Calculated properties

ThK2I2Br4 (I4/mmm) by r2SCAN + SOC → spin-splitting energy ΔE (VB) 0.00 meV, valence-band spin-splitting strength αv 0.00 eV Å, conduction band spin-splitting energy 0.00 meV, coefficient α of the linear-in-k spin splitting in the conduction band 0.00 eV Å